{"compound": "monoclinic FeClF6", "space_group": "P21", "method": "r²SCAN+U+rVV10", "valence band effective density of states Nv at 300 K [cm⁻³]": 1e+21, "valence-band separation Ev1 − Ev2 within the VBM spin channel [eV]": 0.07}
{"compound": "monoclinic NH4V(NH3)O(PO4)", "space_group": "P21", "method": "r²SCAN+U+rVV10", "valence band effective density of states Nv at 300 K [cm⁻³]": 1.3e+21, "valence-band separation Ev1 − Ev2 within the VBM spin channel [eV]": 0.00, "energy offset to the valence-band maximum of the other spin channel [eV]": 1.69}
{"compound": "monoclinic K2CePuO4", "space_group": "P2/m", "method": "r²SCAN+U", "valence band effective density of states Nv at 300 K [cm⁻³]": 2e+21, "valence-band separation Ev1 − Ev2 within the VBM spin channel [eV]": 0.00}
{"compound": "monoclinic CsYCoCl6", "space_group": "C2", "method": "r²SCAN+U+rVV10", "valence band effective density of states Nv at 300 K [cm⁻³]": 4.2e+20, "valence-band separation Ev1 − Ev2 within the VBM spin channel [eV]": 0.00, "energy offset to the valence-band maximum of the other spin channel [eV]": 0.07}
{"compound": "Ba3V2S7", "space_group": "P63", "method": "r²SCAN+rVV10", "valence band effective density of states Nv at 300 K [cm⁻³]": 2.1e+20, "valence-band separation Ev1 − Ev2 within the VBM spin channel [eV]": 0.00, "energy offset to the valence-band maximum of the other spin channel [eV]": 0.76}
{"compound": "LiFe4CrO8", "space_group": "C2/m", "method": "r²SCAN+U", "valence band effective density of states Nv at 300 K [cm⁻³]": 1.9e+20, "valence-band separation Ev1 − Ev2 within the VBM spin channel [eV]": 0.10, "energy offset to the valence-band maximum of the other spin channel [eV]": 0.61}
{"compound": "potassium ferricyanide (K3Fe(CN)6), 1M polytype", "method": "r²SCAN", "valence band effective density of states Nv at 300 K [cm⁻³]": 9.7e+20, "valence-band separation Ev1 − Ev2 within the VBM spin channel [eV]": 0.00, "energy offset to the valence-band maximum of the other spin channel [eV]": 0.59}
{"compound": "monoclinic Sr4Ca4Mn7TiO24", "space_group": "Cm", "method": "r²SCAN+U", "valence band effective density of states Nv at 300 K [cm⁻³]": 9.3e+19, "valence-band separation Ev1 − Ev2 within the VBM spin channel [eV]": 0.02, "energy offset to the valence-band maximum of the other spin channel [eV]": 0.05}